First-principles data

At the r2SCAN level, HPTeO5 in P-1 shows a nearest neighbours (H–O) of 0.99 Å, a nearest neighbours (P–O) of 1.53 Å and a nearest neighbours (Te–O) of 2.14 Å. At the r²SCAN with HSE06 band edges level, a Zr_Y center in YGG (Ga5Y3O12) (remark: further charges may be stable) shows an emission width at 300 K (hole capture at charge 0) of 0.60 eV. At the PBEsol level, Cu3BaB2 in P6/mmm shows an elastic constant C33 of 241.1 GPa, an elastic constant C44 of 72.28 GPa, a Drude plasma energy (mean over directions) of 4.625 eV, a Drude plasma energy (in the basal plane) of 4.533 eV, a Drude plasma energy (along c) of 4.802 eV and a resistivity times mean free path, ρλ (mean over directions) of 13.21 10⁻¹⁶ Ω m². According to r2SCAN, AlCo4Ti in F-43m has a field gradient Vzz (Ti) of 0.00 ×10²¹ V/m², a field gradient Vzz (Co) of -5.36 ×10²¹ V/m², a field gradient's asymmetry (Co) of 0.00, a quadrupole coupling size (Co) of 54.4 MHz, a highest NQR line (Co) of 11.7 MHz and a field gradient Vzz (Al) of 0.00 ×10²¹ V/m². At the rMS-RPBEl level, Bi2Sc6SbS3 in C2/m (+1.6% axial strain in the [010] direction) shows a density of states within about 0.4 eV of the Fermi level of 0.480 states/eV per atom, an energy relative to the unstrained cell of 1.827 meV/atom and a uniaxial stress, positive in tension of 1.628 GPa. According to the study of adsorption in BEEF-vdW (on RPBE's structures), the (111) surface of Pd13Li3 in Amm2 has a spread of the adsorption energy of H over BEEF-vdW's ensemble of 0.10 eV, a spread of the adsorption energy of S over BEEF-vdW's ensemble of 0.20 eV and a spread of the adsorption energy of H less that of S over BEEF-vdW's ensemble of 0.14 eV. At the r²SCAN+U level, VGa2O4 in Imma (temperature: 300 K) shows a cubic forces at classical thermal displacements percent of harmonic of 16, a four phonon percent of heat carrying phonons scattering of 3 and a tunnelling percent of conductivity of 2. According to r2SCAN, Ti2Sr2As2OF2 in I4/mmm has a mean phonon frequency of 215 cm-1, a Debye temperature of the mean phonon frequency of 413 K, a widest phonon gap of 79 cm-1, a zero point energy of 40.1 meV/atom and an isochoric specific heat at 298 K of 0.425 J/(g K). According to r²SCAN+SOC, a Ge_Si center (next to 4 Hf, 4 Nb and 1 Zr) in ordered Hf0.5Zr0.5NbSi in I4mm (substitution level 1/10) has a density of states within about 0.4 eV of the Fermi level of 0.467 states/eV per atom. At the r²SCAN+rVV10 level, PrBr3 in P63/m (temperature: 300 K) shows a frequency below which heat is carried in 100 nm grains (50%) of 54 cm-1 and a frequency below which heat is carried in 100 nm grains (90%) of 126 cm-1. At the r²SCAN+U+rVV10 level, SnCrF7 in P21/c shows an energy of formation of -2.80 eV per atom. According to LDA, RbNa2H3 in Immm (-0.75% uniaxial strain along [001]) has a lowest optical phonon at the zone centre (negative if imaginary) of 83.44 cm⁻¹. According to r²SCAN with HSE06 band edges, Mg2Cu on 4H-SiC(0001) (remark: this method failed its lab check) has an electron barrier of 1.59 eV and a hole barrier of 1.54 eV. According to r2SCAN, CdCuTl2F6 in I4/mmm has a hole mass (in the ab plane) of 6.9 m_e and a hole mass (along c) of 1.7 m_e. At the r2SCAN level, Ag3Pd6V in P21/m shows a nearest neighbours (V–Pd) of 2.57 Å, a nearest neighbours (Pd–Pd) of 2.68 Å and a nearest neighbours (Pd–Ag) of 2.77 Å. At the r2SCAN level, CuNa2Si4O10 in P-1 shows a bulk modulus of 58 GPa.